Hf at the Si position (Hf_Si) in non-crystalline Si0.4286N0.5714 (mean over sites) was studied in HSE06 hybrid DFT (remark: this method missed its lab check in oxides; a learned potential made the glass; only 1 of 6 sites gave a value), where its vertical level above valence band (charge 0 to -1) equals 3.57 eV and its vertical level below conduction band (charge 0 to -1) equals 0.61 eV.
Within HSE06 hybrid DFT, Pd at the Si position (Pd_Si) in non-crystalline N40O20Si40 (mean over sites) (remark: this method missed its lab check in oxides; a learned potential made the glass) is found to have a vertical level above valence band (charge -1 to -2) of 3.07 eV, a vertical level below conduction band (charge -1 to -2) of 1.62 eV, a vertical level above valence band (charge -2 to -1) of 1.39 eV and a vertical level below conduction band (charge -2 to -1) of 3.39 eV.
Within HSE06 hybrid DFT, a F interstitial (F_i) in non-crystalline Al50N50 (mean over sites) (remark: this method missed its lab check in oxides; a learned potential made the glass; only 3 of 6 sites gave a value) is found to have a vertical level above valence band (charge 0 to -1) of 2.20 eV and a vertical level below conduction band (charge 0 to -1) of 1.37 eV.
Se on O's site in amorphous HfO2 (mean over sites) was studied in HSE06 hybrid DFT (remark: this method missed its lab check; a learned potential made the glass), where its vertical level above valence band (charge +2 to +1) equals 5.09 eV, its vertical level below conduction band (charge +2 to +1) equals 0.52 eV, its vertical level above valence band (charge +1 to +2) equals 0.69 eV, its vertical level below conduction band (charge +1 to +2) equals 4.92 eV, its vertical level above valence band (charge +1 to 0) equals 3.39 eV and its vertical level below conduction band (charge +1 to 0) equals 2.22 eV.
Ba on In's site in amorphous InGaZnO4 (mean over sites) was studied in HSE06 hybrid DFT (remark: this method missed its lab check; a learned potential made the glass; only 1 of 6 sites gave a value), where its vertical level above valence band (charge -1 to 0) equals 0.20 eV and its vertical level below conduction band (charge -1 to 0) equals 2.50 eV.
Pd at the Si position (Pd_Si) in non-crystalline O66.67Si33.33 (mean over sites) was studied in HSE06 hybrid DFT (remark: this method missed its lab check; a learned potential made the glass; HSE06 spreads holes too much in silica; often inside a band), where its vertical level above valence band (charge 0 to +1) equals -0.16 eV and its vertical level below conduction band (charge 0 to +1) equals 7.65 eV.
Si on Al's site in amorphous HfAl2O5 (mean over sites) was studied in HSE06 hybrid DFT (remark: this method missed its lab check; a learned potential made the glass; only 3 of 6 sites gave a value), where its vertical level above valence band (charge 0 to +1) equals 2.23 eV and its vertical level below conduction band (charge 0 to +1) equals 3.48 eV.
A Ti interstitial (Ti_i) in non-crystalline O66.67Ti33.33 (mean over sites) was studied in HSE06 hybrid DFT (remark: this method missed its lab check; a learned potential made the glass; only 3 of 6 sites gave a value), where its vertical level above valence band (charge +2 to +3) equals 2.93 eV and its vertical level below conduction band (charge +2 to +3) equals 1.30 eV.
Gd at the La position (Gd_La) in non-crystalline La40O60 (mean over sites) was studied in HSE06 hybrid DFT (remark: this method missed its lab check; a learned potential made the glass; only 1 of 6 sites gave a value), where its vertical level above valence band (charge 0 to +1) equals -0.23 eV and its vertical level below conduction band (charge 0 to +1) equals 5.15 eV.
Within HSE06 hybrid DFT, interstitial B in amorphous Y2O3 (mean over sites) (remark: this method missed its lab check; a learned potential made the glass; only 2 of 6 sites gave a value) is found to have a vertical level above valence band (charge +2 to +1) of 5.06 eV and a vertical level below conduction band (charge +2 to +1) of 0.14 eV.
Within HSE06 hybrid DFT, C on O's site in amorphous Al2O3 (mean over sites) (remark: this method missed its lab check; a learned potential made the glass; only 3 of 6 sites gave a value) is found to have a vertical level above valence band (charge 0 to -1) of 4.12 eV and a vertical level below conduction band (charge 0 to -1) of 1.30 eV.
A H interstitial (H_i) in non-crystalline O60Sc40 (mean over sites) was studied in HSE06 hybrid DFT (remark: this method missed its lab check; a learned potential made the glass), where its vertical level above valence band (charge 0 to +1) equals 3.28 eV, its vertical level below conduction band (charge 0 to +1) equals 2.13 eV, its vertical level above valence band (charge -1 to 0) equals 0.25 eV and its vertical level below conduction band (charge -1 to 0) equals 5.23 eV.